Calculated properties

Calculations on AgZn(SO4)2 (space group C2/m, monoclinic) with r2SCAN shifted to the HSE06 gap yield a n(589 nm) at 7° from the b axis of 1.50, a refractive index at 589 nm in a direction 13° from the a axis of 2.28 and an index of refraction at 589 nm for light polarized 17° from the c-axis of 2.39.
Calculations on NO2 (nitrogen dioxide) (space group P-1, triclinic) with rVV10 (remark: doubtful) yield a harmonic mean of the directional hole effective masses of 1.169 m0.
With r²SCAN, we obtain for Ag3SF(01-12) (space group R3, rhombohedral) a surface formation energy of 0.24 J/m2.
With r²SCAN, we obtain for Bi on AlGaAs2(110) a specific interface energy γi of 0.63 J/m2.
With r²SCAN, we obtain for RhAuGe2 (space group R-3m, rhombohedral) a PDOS(EF) of rhodium 4d orbitals per eV per atom of Rh of 0.95, a PDOS(EF) of gold 5d orbitals per eV per atom of Au of 0.20, a PDOS(EF) of germanium 4s orbitals per eV per atom of Ge of 0.033 and a PDOS(EF) of germanium 4p orbitals per eV per atom of Ge of 0.45.
Calculations on the point defect Zn_Al (2-fold site) in BaNi2Al9 (space group P6/mmm, hexagonal) (1 in 18) with MACE-MPA-0 (machine-learned potential) yield an energy of substitution of 0.19 eV.
Calculations on LiCaLaS3 (space group Pnma, orthorhombic) with r²SCAN yield an energy separation ΔE to the next valence band of 0.01 eV.
With BEEF-vdW, we obtain for SrYPt2Zn2 (space group P-3m1, trigonal) a lowest optical phonon frequency at Γ (imaginary shown as negative) of 57.41 cm-1.
With r²SCAN, we obtain for Na3MoO3N (space group Pmn21, orthorhombic) a bulk modulus K of 45 GPa.
Calculations on La2Ru2Sn2N (space group C2/m, monoclinic) with r²SCAN yield a heat of formation of -0.70 eV per atom.
With r²SCAN, we obtain for Bi3ScMo2O12 (space group C2/c, monoclinic) an αe of 6.17, a Fröhlich coupling constant α for holes of 3.93, a polaron binding energy for holes of 200 meV and a mean longitudinal optical phonon energy of 48 meV.
With GGA-PBEsol, we obtain for MgMn2Zn4O7 (space group R3m) (remark: not the ground state) a DOS within ~0.4 eV of EF of 0.097 states/eV per atom, a spin polarization around the Fermi energy of 74.29 % and a highest spin moment of any atom of 3.996 Bohr magnetons.
Calculations on SrAl2As2O7 (space group R32) (at 300 K) with r²SCAN yield a κL of 4.4 W/(m K), a κL (isotopically pure) of 4.4 W/(m K), a lattice thermal conductivity κL for 100 nm grains of 3.3 W/(m K), a phonon thermal diffusivity Dph of 2.3 mm²/s, a constant-volume heat capacity of 1.95 MJ/(m³ K) and a specific-heat-weighted anharmonic phonon linewidth in percent of frequency of 1.8.
With r²SCAN, we obtain for BaTa2O6 (barium metatantalate) (space group Pmma, orthorhombic) (remark: has imaginary modes) a minimum phonon frequency (negative if imaginary) of -102 cm-1, a maximum phonon frequency of 962 cm-1 and a frequency of the highest longitudinal optical (LO) mode at the Γ point of 922 cm-1.
Calculations on ZnGaON (space group Pca21) with derived from HSE06, and from the study of doping limits (r2SCAN, against HSE06's band edges) yield a separation of the n-type and p-type Fermi-level pinning energies of 1.22 eV.
Calculations on P2O5/B2O3/Al2O3-doped SiO2 glass (12.2 mol% P2O5, 5.5 mol% B2O3 and 4.3 mol% Al2O3) with r2SCAN+rVV10 (remark: a learned potential made the glass) yield a density of 2.283 g/cm3, an E of 63.032 GPa, an average cation CN of 3.950, a mean bond length ⟨d⟩ of 1.596 Å and an energy of formation from the elements of -2.777 eV per atom.